DFT results

According to r²SCAN, ScNiPb (space group P-62m) has a wavelength (dip in reflectance) of 610 nm and a reflectance (dip in reflectance) of 48 %.
At the r²SCAN+rVV10 level, C16H13ClFN3O2S (space group P-1) shows a nearest neighbours (C–H) of 1.08 Å, a nearest neighbours (C–N) of 1.29 Å, a nearest neighbours (C–F) of 1.35 Å, a nearest neighbours (C–C) of 1.38 Å, a nearest neighbours (O–S) of 1.43 Å and a nearest neighbours (C–Cl) of 1.78 Å.
At the HSE06 level, a C<sub>Al</sub>-C<sub>Al</sub> pair in α-Al<sub>2</sub>O<sub>3</sub> (space group R-3c, No. 167) (remark: C_Al–C_Al(-6) may not be converged) shows a metastable transition level above valence band (-5/-6) of 6.11 eV and a metastable transition level below conduction band (-5/-6) of 1.99 eV.
According to r²SCAN+U, Sr2MnSi2O7 (space group P-421m) has a thermal expansion at 300 K (a) of 8.0 ppm/K, a thermal expansion at 300 K (b) of 8.0 ppm/K and a thermal expansion at 300 K (c) of 13.0 ppm/K.
According to r²SCAN, orthorhombic CaMgAl (space group Imma, No. 74) has a permittivity at 633 nm (ε1) of -12 and a permittivity at 633 nm (ε2) of 15.
According to r²SCAN, trigonal Ti<sub>3</sub>CrC<sub>2</sub>As<sub>2</sub> (space group P3m1, No. 156) has a mean Bader basin volume (Ti) of 8.9 Å³, a mean Bader basin volume (Cr) of 9.3 Å³, a mean Bader basin volume (C) of 13.1 Å³ and a mean Bader basin volume (As) of 20.5 Å³.
At the r²SCAN+rVV10 with HSE06 band edges level, Cd on Te's site in Cd3BeTe4 (space group I-42m) (in the growth that favours it most) shows a formation energy with Fermi level at valence band top (charge +2) of 0.53 eV, a formation energy with Fermi level at valence band top (charge +1) of 1.41 eV, a formation energy with Fermi level at valence band top (charge 0) of 2.34 eV, a formation energy with Fermi level at valence band top (charge -1) of 3.87 eV, a formation energy with Fermi level at valence band top (charge -2) of 5.87 eV and a formation energy with Fermi level at valence band top (charge -3) of 8.92 eV.
At the r²SCAN level, monoclinic Ba<sub>3</sub>In<sub>8</sub>Ga<sub>3</sub> (space group C2/m, No. 12) shows a volume of 28.3 Å³/atom.
At the r²SCAN level, monoclinic Sr<sub>3</sub>Al<sub>2</sub>Ge<sub>4</sub> (space group C2/m, No. 12) shows a bulk modulus of 47 GPa.
At the r²SCAN level, tetragonal CaYC<sub>4</sub> (space group I4<sub>1</sub>/amd, No. 141) shows a least plasma energy over polarisations of 3.16 eV, a ratio of the second-greatest to the greatest of the three principal plasma energies of 1, a share of sunlight that a flat surface absorbs of 36 %, a transmittance of daylight through a film 10 nm thick of 92 %, a plasmonic quality −ε1/ε2 at 633 nm of 3.18 and a reflectance at 633 nm of 76 %.
According to r²SCAN, tetragonal TaVRh<sub>2</sub> (space group P4/mmm, No. 123) (remark: With all its spins parallel, the crystal lies 13 meV per spin above this order in r2SCAN, which is far more than in the model. So its spins don't follow the model, and none of these values can be relied on) has a Curie Weiss temperature of 254 K.
At the r²SCAN level, ZrMnGa5 (space group P4/mmm) shows a largest spin moment within a sphere of 2.56 μB.
At the PBEsol level, monoclinic MnFe<sub>4</sub>Pt<sub>3</sub> (space group Pm, No. 6) (biaxial ε<sub>∥</sub> = -2%, (001) plane) shows a net magnetic moment of 0.00 μB/atom.
According to r²SCAN+SOC, monoclinic Bi<sub>2</sub>GaSbTe<sub>6</sub> (space group Pm, No. 6) (at the lattice parameters of Bi<sub>2</sub>InSbTe<sub>6</sub>) (remark: doubtful: the gap is so narrow that the bands may be crossed or inverted) has a computed band gap of 0.10 eV.
At the r²SCAN level, orthorhombic Mg<sub>3</sub>NbRh<sub>4</sub> (space group Pmmm, No. 47) shows a bulk modulus of 143 GPa.
According to PBEsol, Ge<sub>Ta</sub> in B-Ta<sub>2</sub>O<sub>5</sub> (space group C2/c, No. 15) (1 in every 8 substituted) has a substitution energy of 6.72 eV.
At the r²SCAN level, NdOF (space group Pnma) shows a field gradient Vzz (O) of -0.78 ×10²¹ V/m², a field gradient's asymmetry (O) of 0.62, a quadrupole coupling size (O) of 0.485 MHz, a highest NQR line (O) of 0.137 MHz, a field gradient Vzz (F) of -1.30 ×10²¹ V/m² and a field gradient's asymmetry (F) of 0.32.
According to HSE06, cubic Mn<sub>5</sub>GaSe<sub>8</sub> (space group F-43m, No. 216) has a computed band gap of 0.00 eV.
At the r²SCAN level, Ca2PtO4 (space group Imma) shows an energy above hull of 94 meV/atom, a cohesive energy of 5.15 eV/atom, a density of 5.72 g/cm³ and a formation energy with spin-orbit coupling of -2.134 eV/atom.
At the HSE06 level, Cs4Bi2CuCl12 (space group C2/m) shows a computed band gap of 1.93 eV.
According to HSE06, H<sub>N</sub> in 2H-AlN has a transition level above valence band (+2/0) of 3.19 eV, a transition level below conduction band (+2/0) of 2.41 eV, a transition level above valence band (0/-1) of 4.85 eV, a transition level below conduction band (0/-1) of 0.75 eV, a transition level above valence band (-1/-2) of 5.21 eV and a transition level below conduction band (-1/-2) of 0.39 eV.
At the r²SCAN level, monoclinic LaTa<sub>3</sub>O<sub>9</sub> (space group P2<sub>1</sub>/m, No. 11) shows a formation energy of -3.31 eV/atom.
According to LDA, rhombohedral LaCuO<sub>3</sub> (biaxial ε<sub>∥</sub> = -1%, (10-10) plane) has a density of states within about 0.2 eV of the Fermi level of 0.258 states/eV per atom, an energy relative to the unstrained cell of 1.738 meV/atom and a mean in-plane stress, positive in tension of -2.673 GPa.
According to r²SCAN, tetragonal Ba<sub>2</sub>CuO<sub>4</sub> (space group I4/mmm, No. 139) has an interband ε2 (3 eV) of 1.9 and an interband ε2 (5 eV) of 0.19.
According to r²SCAN+rVV10, monoclinic Ba<sub>2</sub>CaGa<sub>2</sub>P<sub>4</sub> (space group C2/m, No. 12) has an elastic constant (C44) of 22.2 GPa, an elastic constant (C55) of 28.0 GPa, an elastic constant (C66) of 35.4 GPa, an elastic constant (C15) of 1.9 GPa, an elastic constant (C25) of -0.7 GPa and an elastic constant (C35) of 8.0 GPa.
At the r²SCAN level, a gamma-CuMoO<sub>4</sub>(010) slab (terminated by O over O, Cu, MoO and O) shows a surface energy of 0.48 J/m2.
According to r²SCAN, tetragonal BaAuIn<sub>2</sub>Al (space group I4mm, No. 107) has a formation energy of -0.57 eV/atom.
At the r²SCAN+rVV10 level, Ba₂SrSnSe₄ (101̄) (space group P2/m) (terminated by Se over BaSr and, on the other side, terminated by BaSnSe₂ over Se) shows a mean surface energy of 0.41 J/m², a filled surface states above valence top of 0.31 eV and a mean tensile surface stress averaged over directions of 0.6 N/m.
At the r²SCAN level, orthorhombic Zr<sub>6</sub>Ru<sub>5</sub>Pd (space group Immm, No. 71) shows a states at the Fermi level per eV per atom of its element (Zr 4d) of 0.64, a states at the Fermi level per eV per atom of its element (Ru 4d) of 0.45 and a states at the Fermi level per eV per atom of its element (Pd 4d) of 0.78.
At the r²SCAN level, tetragonal TaW<sub>3</sub> (space group P4/mmm, No. 123) shows a permittivity at 633 nm (ε1) of -3.4 and a permittivity at 633 nm (ε2) of 23.
At the r²SCAN+rVV10 level, C14H20N2O3S (space group P-1) shows an energy above hull of 197 meV/atom, a cohesive energy of 4.59 eV/atom and a density of 1.38 g/cm³.
According to r²SCAN, orthorhombic La<sub>7</sub>Sn<sub>3</sub>N<sub>2</sub> (space group Cmmm, No. 65) has a colour CIELAB (L*) of 74, a colour CIELAB (a*) of 0.00, a colour CIELAB (b*) of 1 and a colour CIELAB (C*) of 1.